DFT results

Task: estimate the AM05 result for Bi₂I₂SSe (space group Pmc2₁) (remark: doubtful: it relaxed to a cell whose proportions differ from the given one's by over 8%).
Answer: unit cell volume 422.6 Å³ and number of atoms in the cell 12

Q: What does r2SCAN give for trimanganese silicide (space group Pm3̄n) (remark: doubtful: the run may have ended in a false, metastable or unconverged electronic or spin state)?
A: The unit cell volume (Z = 2) is 90.68 Å³.

Q: What does r²SCAN+U give for Co₃F₁₂Pd (space group C2/c)?
A: The unit cell volume (64 atoms) is 773.1 Å³ and the volume per atom is 12.08 Å³.

Task: estimate the r2SCAN result for CuF₆LiRb (space group Imma).
Answer: unit cell volume (36 atoms) 494.6 Å³ and volume per atom 13.74 Å³

Task: estimate the r2SCAN result for Al₂CuLiTe₄ (space group I4̄).
Answer: unit cell volume (16 atoms) 455.8 Å³ and volume per atom 28.49 Å³

Q: What does PBE give for Al₃In (space group Pm3̄m)?
A: The unit cell volume is 76.88 Å³, the number of formula units Z is 1 and the volume per atom is 19.22 Å³.

Task: estimate the PBE result for MgHg3S3Se (space group Pm).
Answer: unit cell volume 215.0 Å³ and number of atoms in the cell 8

Q: What does r2SCAN give for B₄Cd₂Zr₃ (space group P3̄m1)?
A: The unit cell volume (9 atoms) is 127.8 Å³.

Q: What does MACE-MPA-0 (machine-learned potential) give for CdO₄Zn (space group P2₁/c)?
A: The unit cell volume is 138.5 Å³ and the number of formula units Z is 2.

Task: estimate the PBEsol result for ClILa₂O₂ (space group P4mm).
Answer: unit cell volume 132.6 Å³ and number of formula units Z 1

Task: estimate the PBE result for RbIF6 (space group P63mc).
Answer: unit cell volume 597.6 Å³ and number of atoms in the cell 16

Q: What does MACE-MPA-0 (machine-learned potential) give for Al₃BP₄ (space group Amm2)?
A: The unit cell volume (16 atoms) is 297.9 Å³ and the volume per atom is 18.62 Å³.

Task: estimate the HSE06 result for B-type scandia (space group C2/m).
Answer: unit cell volume (30 atoms) 331.0 Å³

Task: estimate the r2SCAN result for AgAl₃CuNi₃ (space group Pmm2).
Answer: unit cell volume 102.2 Å³ and number of atoms in the cell 8

Q: What does HSE12s give for Al₃GaNb₄Zr₄ (space group Amm2)?
A: The unit cell volume is 460.2 Å³, the number of formula units Z is 2 and the volume per atom is 19.18 Å³.

Task: estimate the HSE06 result for MoNb₂Ni (space group Fm3̄m) (remark: doubtful: a missing or small moment may come from starting with too little spin, or none).
Answer: unit cell volume 247.4 Å³ and number of formula units Z 4

Task: estimate the rev-vdW-DF2 result for Ge2Al2O5 (space group P-3m1).
Answer: unit cell volume (Z = 1) 100.5 Å³

Q: What does optB88-vdW give for Ga₂Pd₂YZn (space group P3̄m1)?
A: The unit cell volume (Z = 1) is 106.7 Å³.

Q: What does PBEsol give for Ag₂NbO₄Tl (space group I4̄2m)?
A: The unit cell volume (Z = 2) is 259.1 Å³ and the volume per atom is 16.20 Å³.

Q: What does r²SCAN+rVV10 give for Cu₆O₁₂Sr₅Th (space group C2/m)?
A: The unit cell volume is 628.3 Å³ and the number of formula units Z is 2.

Q: What does r2SCAN give for TlOF (space group P4/nmm)?
A: The unit cell volume is 81.60 Å³ and the number of formula units Z is 2.

Q: What does PET-OMAD-S (machine-learned potential) give for As₃Ga₄N (space group Cm)?
A: The unit cell volume is 310.1 Å³, the number of atoms in the cell is 16 and the volume per atom is 19.38 Å³.

Q: What does PET-MAD-S 1.6 (machine-learned potential) give for GeIr₂LaSi (space group I2₁2₁2₁)?
A: The unit cell volume is 725.1 Å³ and the number of formula units Z is 8.

Task: estimate the PBEsol result for CsLi2AsS4 (space group I-42m).
Answer: unit cell volume 390.6 Å³ and number of atoms in the cell 16

Q: What does r²SCAN+rVV10 give for Sb2CuTe4 (space group P3m1)?
A: The unit cell volume (7 atoms) is 210.6 Å³.

Q: What does PBEsol give for Pb₄SeTe₃ (space group Pm3̄m)?
A: The unit cell volume is 256.8 Å³ and the number of atoms in the cell is 8.

Q: What does r²SCAN+rVV10 give for MnSn₂Te₆Tl₃ (space group C2/m)?
A: The unit cell volume (24 atoms) is 740.6 Å³ and the volume per atom is 30.86 Å³.

Q: What does rev-vdW-DF2 give for GeSb2S4 (space group R3m)?
A: The unit cell volume (hexagonal axes, 21 atoms) is 487.8 Å³ and the volume per atom is 23.23 Å³.

Task: estimate the MACE-MPA-0 (machine-learned potential) result for YPb2SbO6 (space group C2/m).
Answer: unit cell volume 296.9 Å³ and number of atoms in the cell 20

Q: What does r2SCAN give for TaWB3 (space group Cmcm)?
A: The unit cell volume is 192.2 Å³ and the number of atoms in the cell is 20.

Q: What does PET-MAD-S 1.6 (machine-learned potential) give for Ge₃SSe₂ (space group P3̄m1)?
A: The unit cell volume is 129.5 Å³ and the number of atoms in the cell is 6.

Q: What does PBEsol give for KFeS3 (space group R-3m)?
A: The unit cell volume (hexagonal axes) is 623.7 Å³ and the number of atoms in the cell is 30.